We ran PET-OMat-S (machine-learned potential) on CoGaGe (space group F4̄3m, no. 216) and found that its lowest zone-center optical phonon frequency (negative if imaginary) is 174.5 cm-1.

We ran SevenNet-l3i5 (machine-learned potential) on NbIrNiZn (space group I4̄m2, no. 119) and found that its lowest zone-center optical phonon frequency (negative if imaginary) is 89.86 cm-1.

When La₂CaNi₂ (space group Cmmm, no. 65) is calculated with r2SCAN, the lowest zone-center optical phonon frequency (negative if imaginary) is 52.71 cm-1, the EPC constant λ is 0.742 and the electronic mean free path ℓ at 300 K is 2.809 nm.

We ran HSE06 on ZrCr₂SiC₄ (space group P3m1, no. 156) and found that its lowest zone-center optical phonon frequency (negative if imaginary) is 88.72 cm-1.

When ScGe (space group Cmcm) (+1.5% shear strain between [001] and [100]) is calculated with r2SCAN, the lowest zone-center optical phonon frequency (negative if imaginary) is 115.5 cm-1.

When In₇Sn₂ (space group P3̄1m, no. 162) is calculated with PBEsol, the lowest zone-center optical phonon frequency (negative if imaginary) is 32.96 cm-1.

We ran PBEsol on lanthanum copper oxyselenide (LaCuOSe) (space group P4/nmm, no. 129) and found that its lowest zone-center optical phonon frequency (negative if imaginary) is 57.39 cm-1.

We ran PBEsol on A15 Ti3Ir (space group Pm-3n) (+1.2% biaxial strain in the (001) plane) and found that its lowest zone-center optical phonon frequency (negative if imaginary) is 104.4 cm-1.

We ran PBEsol on Zn₇Se₆Te (space group R3m, no. 160) and found that its lowest zone-center optical phonon frequency (negative if imaginary) is 26.91 cm-1.

When Sr₃PbO₄ (space group Amm2, no. 38) is calculated with SevenNet-0 (machine-learned potential), the lowest zone-center optical phonon frequency (negative if imaginary) is -166.6 cm-1.

We ran PET-OMat-S (machine-learned potential) on Li₂ScGaTe₄ (space group I4̄, no. 82) and found that its lowest zone-center optical phonon frequency (negative if imaginary) is 42.41 cm-1.

We ran PBEsol on InGa3As3Sb (space group Pm) (on the lattice of InGa3P3Sb) and found that its lowest zone-center optical phonon frequency (negative if imaginary) is 19.93 cm-1.